First-principles data

crystal & symmetry & method & unit cell volume [Å³] & number of formula units Z \\
\hline
BaSrCu2Si2 & P-3m1 & MACE-MPA-0 (machine-learned potential) & 144.3 & 1 \\